Computed values

r2SCAN meta-GGA run on HfLa₂O₅ (P2₁/c) finished: density = 7.91 g cm⁻³, ΔE vs. competing phases = 16 meV per atom, energy of cohesion = 7.33 eV atom⁻¹
r2SCAN meta-GGA run on Hf2ZrPtAu2Al3 (Amm2) finished: number of electrons in occupied 5d states per Hf atom = 3.0, occupied Hf 5d band center relative to the Fermi level = -2.59 eV, number of electrons in occupied 4d states per Zr atom = 3.1, occupied Zr 4d band center relative to the Fermi level = -2.32 eV, number of electrons in occupied 5d states per Pt atom = 8.9, occupied Pt 5d band center relative to the Fermi level = -4.64 eV
r2SCAN meta-GGA run on KLaP2S6 (P21/c) finished: number of electrons in occupied 3p states per K atom = 6.0, occupied K 3p band centre relative to the VBM = -12.45 eV, number of electrons in occupied 5d states per La atom = 1.6, number of electrons in occupied 4f states per La atom = 0.2, occupied La 4f band centre relative to the VBM = -1.12 eV, number of electrons in occupied 3p states per P atom = 2.9
r2SCAN meta-GGA run on copper germanium sulfide (Cmc2₁) finished: dNN(Ge–S) = 2.21 Å, dNN(Cu–S) = 2.28 Å
r2SCAN meta-GGA run on Zr₂Sc₃MgN₆ (C2/m) finished: average volume of magnesium atoms by Bader partitioning = 4.8 Å^3, average volume of scandium atoms by Bader partitioning = 8.8 Å^3, average volume of zirconium atoms by Bader partitioning = 10.8 Å^3, average volume of nitrogen atoms by Bader partitioning = 14.2 Å^3
HSE06 hybrid DFT run on SnPtCd (F4̄3m) finished: ΔHf = -0.50 eV atom⁻¹
r²SCAN + SOC run on CrGeSe₃ (R3̄) finished: orbital moment of Se for c-axis magnetisation = 0.001 μ_B
r²SCAN+rVV10 run on CsPSeS₂ (Immm), temp. 300 K finished: lattice contribution to the thermal conductivity = 0.73 W/(m·K), lattice thermal conductivity κ_pure of isotopically pure material = 0.74 W/(m·K), lattice thermal conductivity at a grain size of 100 nm = 0.63 W/(m·K), lattice thermal diffusivity = 0.60 mm²/s, volumetric heat capacity at constant volume = 1.22 MJ/(m³ K), heat-capacity-weighted mean anharmonic linewidth relative to frequency (%) = 4.5